Computed values

[r2SCAN meta-GGA] Mg7Bi (P-6m2): hyperbolic bandwidth = 0.00 eV, ⟨ε2^inter⟩ (800–2500 nm) = 75
[SevenNet-l3i5 (machine-learned potential)] Sr6TaO8 (Fm-3m): polycrystalline longitudinal sound velocity = 4.933 km s⁻¹, transverse elastic wave velocity in the polycrystal = 2.749 km s⁻¹, elastic-constant Debye temperature TD = 347.5 K